compound & space group & theory & result \\
\hline
PtPdGeSi & Pm & DFT-PBEsol & unit-cell volume (Z = 2) 122.9 Å³ \\
CsNaMoO$_{4}$ & P3 & r2SCANh & unit cell volume 262.8 Å³; number of atoms in the cell 14 \\
CaCdO$_{2}$ & Cmmm & hybrid DFT (HSE06) & cell volume V 320.6 Å³; number of formula units Z 6 \\
Na$_{2}$NiF$_{4}$ & Pbca & r2SCAN+U & conventional cell volume 343.6 Å³; number of atoms in the cell 28 \\